Computed values

Mg3YZn3(0001) surface in P63/m, hexagonal, 4.5 Å thick film by r2SCAN meta-GGA -> work function 3.95 eV